{"compound": "Fe8Ir", "space_group": "I4/mmm", "method": "r2SCAN meta-GGA", "largest site-resolved magnetic moment [μ_B]": 2.88, "spontaneous magnetization [T]": 2.39, "magnitude of the spin polarisation of the Fermi-level density of states [%]": 53, "E(lowest non-FM order) − E(FM) [meV per magnetic atom]": 262}
{"compound": "Br2 Fe2 S1", "space_group": "Cmc21, no. 36", "method": "r2SCAN+rVV10", "largest site-resolved magnetic moment [μ_B]": 3.41, "spontaneous magnetization [T]": 0.00, "E(lowest non-FM order) − E(FM) [meV per magnetic atom]": -82}
{"compound": "Br2 Cl1 Gd1", "space_group": "C2/m, no. 12", "method": "r2SCAN+rVV10", "largest site-resolved magnetic moment [μ_B]": 6.95, "spontaneous magnetization [T]": 0.00, "E(lowest non-FM order) − E(FM) [meV per magnetic atom]": -2}
{"compound": "Co4 Nb2 Ti1 Zn1", "space_group": "P4/mmm, no. 123", "method": "DFT (PBEsol)", "largest site-resolved magnetic moment [μ_B]": 0.91, "spontaneous magnetization [T]": 0.41, "magnitude of the spin polarisation of the Fermi-level density of states [%]": 49, "E(lowest non-FM order) − E(FM) [meV per magnetic atom]": 10}
{"compound": "Ti1 V1 Zn4", "space_group": "F-43m, no. 216", "method": "r2SCAN meta-GGA", "largest site-resolved magnetic moment [μ_B]": 2.49, "spontaneous magnetization [T]": 0.37, "magnitude of the spin polarisation of the Fermi-level density of states [%]": 36, "E(lowest non-FM order) − E(FM) [meV per magnetic atom]": 7}
{"compound": "Ni1 Sr2", "space_group": "C2/m, no. 12", "method": "r2SCAN meta-GGA", "remark": "the magnetic order is undecided", "largest site-resolved magnetic moment [μ_B]": 0.37, "spontaneous magnetization [T]": 0.03, "magnitude of the spin polarisation of the Fermi-level density of states [%]": 8, "E(lowest non-FM order) − E(FM) [meV per magnetic atom]": -1}
{"compound": "Li1 Mn1 Te2", "space_group": "Fd-3m, no. 227", "method": "r2SCAN meta-GGA", "largest site-resolved magnetic moment [μ_B]": 4.19, "spontaneous magnetization [T]": 0.49, "magnitude of the spin polarisation of the Fermi-level density of states [%]": 99, "E(lowest non-FM order) − E(FM) [meV per magnetic atom]": 61}
{"compound": "YNi4PSe4", "space_group": "P3", "method": "r2SCAN+rVV10", "remark": "the magnetic order is undecided", "largest site-resolved magnetic moment [μ_B]": 0.97, "spontaneous magnetization [T]": 0.02, "magnitude of the spin polarisation of the Fermi-level density of states [%]": 19}
{"compound": "Al7 Cr1", "space_group": "Cmmm, no. 65", "method": "r2SCAN meta-GGA", "largest site-resolved magnetic moment [μ_B]": 3.06, "spontaneous magnetization [T]": 0.00, "magnitude of the spin polarisation of the Fermi-level density of states [%]": 0.00, "E(lowest non-FM order) − E(FM) [meV per magnetic atom]": -119}
{"compound": "Al1 C3 Ho3", "space_group": "P3m1, no. 156", "method": "r2SCAN+D4", "remark": "4f moments left out; the magnetic order is undecided", "largest site-resolved magnetic moment [μ_B]": 0.21, "spontaneous magnetization [T]": 0.00, "magnitude of the spin polarisation of the Fermi-level density of states [%]": 0.00, "E(lowest non-FM order) − E(FM) [meV per magnetic atom]": -1}
{"compound": "Cu1 Mn1 S4 Ti1", "space_group": "Imma, no. 74", "method": "r2SCAN meta-GGA", "largest site-resolved magnetic moment [μ_B]": 3.71, "spontaneous magnetization [T]": 0.37, "magnitude of the spin polarisation of the Fermi-level density of states [%]": 94, "E(lowest non-FM order) − E(FM) [meV per magnetic atom]": 22}
{"compound": "Cu2MnSn", "space_group": "Fm-3m", "method": "r2SCAN meta-GGA", "largest site-resolved magnetic moment [μ_B]": 3.98, "spontaneous magnetization [T]": 0.81, "magnitude of the spin polarisation of the Fermi-level density of states [%]": 21, "E(lowest non-FM order) − E(FM) [meV per magnetic atom]": 102, "experimental value": "ordered moment = 4.1 μB (Heusler, for Mn), saturation moment per atom = 1.02 μB (printed as average moment per Mn atom)"}
{"compound": "Co1 Ge2 Nd3", "space_group": "Pnma, no. 62", "method": "r2SCAN meta-GGA", "remark": "4f moments left out", "largest site-resolved magnetic moment [μ_B]": 1.38, "spontaneous magnetization [T]": 0.01, "magnitude of the spin polarisation of the Fermi-level density of states [%]": 67, "E(lowest non-FM order) − E(FM) [meV per magnetic atom]": 12}
{"compound": "Hf1 Mg1 Sc2", "space_group": "Pmm2, no. 25", "method": "r2SCAN+rVV10", "remark": "the magnetic order is undecided", "largest site-resolved magnetic moment [μ_B]": 0.52, "spontaneous magnetization [T]": 0.04, "magnitude of the spin polarisation of the Fermi-level density of states [%]": 12, "E(lowest non-FM order) − E(FM) [meV per magnetic atom]": -4}
{"compound": "Mg4 O5 Ti1", "space_group": "I4/mmm, no. 139", "method": "r2SCAN meta-GGA", "largest site-resolved magnetic moment [μ_B]": 1.06, "spontaneous magnetization [T]": 0.00, "magnitude of the spin polarisation of the Fermi-level density of states [%]": 0.00, "E(lowest non-FM order) − E(FM) [meV per magnetic atom]": -124}
{"compound": "Ge2 Mn1 Pd3", "space_group": "Pnma, no. 62", "method": "r2SCAN meta-GGA", "remark": "the magnetic order is undecided", "largest site-resolved magnetic moment [μ_B]": 3.97, "spontaneous magnetization [T]": 0.51, "magnitude of the spin polarisation of the Fermi-level density of states [%]": 25, "E(lowest non-FM order) − E(FM) [meV per magnetic atom]": 3}
{"compound": "Co2OsAl3", "space_group": "P-3m1", "method": "r2SCAN meta-GGA", "remark": "the magnetic order is undecided", "largest site-resolved magnetic moment [μ_B]": 0.25, "spontaneous magnetization [T]": 0.00, "magnitude of the spin polarisation of the Fermi-level density of states [%]": 0.00, "E(lowest non-FM order) − E(FM) [meV per magnetic atom]": -1}
{"compound": "Gd1 O4 Zr1", "space_group": "C2/m, no. 12", "method": "r2SCAN meta-GGA", "largest site-resolved magnetic moment [μ_B]": 6.82, "spontaneous magnetization [T]": 0.00, "E(lowest non-FM order) − E(FM) [meV per magnetic atom]": -2}
{"compound": "C1 Mg2 Sc6", "space_group": "Fm-3m, no. 225", "method": "r2SCAN+rVV10", "largest site-resolved magnetic moment [μ_B]": 0.04, "spontaneous magnetization [T]": 0.03, "magnitude of the spin polarisation of the Fermi-level density of states [%]": 43}
{"compound": "Co1 S1", "space_group": "F-43m, no. 216", "method": "r2SCAN+rVV10", "largest site-resolved magnetic moment [μ_B]": 2.11, "spontaneous magnetization [T]": 0.00, "E(lowest non-FM order) − E(FM) [meV per magnetic atom]": -203.7}
{"compound": "CuCo7As16O48", "space_group": "C2/m", "method": "r2SCAN+U", "remark": "the magnetic order is undecided", "largest site-resolved magnetic moment [μ_B]": 2.67, "spontaneous magnetization [T]": 0.03, "E(lowest non-FM order) − E(FM) [meV per magnetic atom]": -8}
{"compound": "Hg3 Ir1 O6", "space_group": "R-3c, no. 167", "method": "r2SCAN meta-GGA", "largest site-resolved magnetic moment [μ_B]": 1.02, "spontaneous magnetization [T]": 0.00, "E(lowest non-FM order) − E(FM) [meV per magnetic atom]": -79}